First-principles data

Tc2Zr (No. 227) / r2SCAN, harmonic / lowest zone-centre optical mode frequency calculated with r2SCAN (negative if imaginary): 132 1/cm / maximum Γ-point phonon frequency ω_max (r²SCAN, no non-analytic term correction): 293 1/cm / lowest cell-doubling phonon frequency (r2SCAN, negative if imaginary): 68 1/cm / wavenumber of the largest imaginary mode at the r²SCAN level (written as negative, 0 if absent): 0 1/cm / highest frequency in the r²SCAN phonon dispersion: 293 1/cm / r²SCAN mean phonon frequency: 150 1/cm